Mo₂GaTlO₈ (P3̄m1)
functional: r2SCAN + spin-orbit coupling
valence spin splitting: 0.00 meV
valence spin splitting coefficient α: 0.00 eV Å
conduction spin splitting: 0.00 meV
conduction spin splitting coefficient α: 0.00 eV Å

InTi₄C₂Se (P6̄m2)
functional: r2SCAN
field gradient Vzz (Se): 6.20 ×10²¹ V/m²
field gradient's asymmetry (Se): 0.00

Co₄AgSe₈ (F4̄3m)
functional: r2SCAN
nearest neighbours (Co–Se): 2.36 Å
nearest neighbours (Ag–Se): 2.48 Å

Cs2SrCaBr6 (Fm-3m)
functional: r2SCAN + spin-orbit coupling
valence spin splitting: 0.00 meV
valence spin splitting coefficient α: 0.00 eV Å
conduction spin splitting: 0.00 meV
conduction spin splitting coefficient α: 0.00 eV Å